| Formula | Symmetry | Theory | Cell volume per atom [Å³ per atom] |
|---|---|---|---|
| LiV2I6 | C2 | r²SCAN+U+rVV10 | 32.5 |